First-principles data

tetragonal NaMn$_{2}$Ge$_{2}$ (space group I4/mmm) by DFT-r2SCAN → lead of parallel spins over the best other order -165 meV per magnetic atom
OsNbO4 (space group Pnc2) by DFT-r2SCAN → lead of parallel spins over the best other order -34 meV per magnetic atom